Hf₃N₂Zr in P-3m1 by r2SCAN -> elastic stiffness constant C11 362 GPa, elastic stiffness constant C12 74.4 GPa, elastic stiffness constant C13 96.6 GPa, elastic stiffness constant C33 355 GPa, elastic stiffness constant C44 72.2 GPa, elastic stiffness constant C14 -37.4 GPa
IrMg₄RuSn₂ in P-6m2 by r2SCAN -> elastic stiffness constant C11 188 GPa, elastic stiffness constant C12 110 GPa, elastic stiffness constant C13 46.9 GPa, elastic stiffness constant C33 128 GPa, elastic stiffness constant C44 36.0 GPa
Ca₂Cu₄Ga₃Pd in P-4m2 by r2SCAN -> elastic stiffness constant C11 95.9 GPa, elastic stiffness constant C12 64.1 GPa, elastic stiffness constant C13 85.9 GPa, elastic stiffness constant C33 111 GPa, elastic stiffness constant C44 25.1 GPa, elastic stiffness constant C66 27.7 GPa
C₂₆H₂₂Ag₂F₁₄O₄S₂ in P-1 by r2SCAN+rVV10 -> elastic stiffness constant C11 22.2 GPa, elastic stiffness constant C12 8.2 GPa, elastic stiffness constant C13 8.6 GPa, elastic stiffness constant C22 21.8 GPa, elastic stiffness constant C23 10.5 GPa, elastic stiffness constant C33 30.3 GPa
EuGeKS₄ in P2₁ by r2SCAN+rVV10 -> elastic stiffness constant C46 0.1 GPa
BClO₇Tm₄ in P2₁/c by r2SCAN -> elastic stiffness constant C46 -7.9 GPa
cobalt pyrovanadate (Co₂V₂O₇) in P2₁/c by r2SCAN+U -> elastic stiffness constant C11 171 GPa, elastic stiffness constant C12 71.7 GPa, elastic stiffness constant C13 76.1 GPa, elastic stiffness constant C22 182 GPa, elastic stiffness constant C23 84.6 GPa, elastic stiffness constant C33 179 GPa
La6RuRhPt2 in R3 by r2SCAN -> elastic stiffness constant C15 0.6 GPa
Au₂Pd₃Zn in Cmmm by r2SCAN -> elastic stiffness constant C44 86.4 GPa, elastic stiffness constant C55 82.3 GPa, elastic stiffness constant C66 11.2 GPa
Ni₃Sb₂Te₂ in C2/m by r2SCAN -> elastic stiffness constant C46 1.6 GPa
Y2Ti4O11 in C2/c by r2SCAN -> elastic stiffness constant C11 162 GPa, elastic stiffness constant C12 115 GPa, elastic stiffness constant C13 104 GPa, elastic stiffness constant C22 325 GPa, elastic stiffness constant C23 118 GPa, elastic stiffness constant C33 241 GPa
bismuth selenide (Bi₂Se₃) in C2/m by r2SCAN+rVV10 -> elastic stiffness constant C11 38.5 GPa, elastic stiffness constant C12 9.5 GPa, elastic stiffness constant C13 15.5 GPa, elastic stiffness constant C22 80.3 GPa, elastic stiffness constant C23 20.3 GPa, elastic stiffness constant C33 35.2 GPa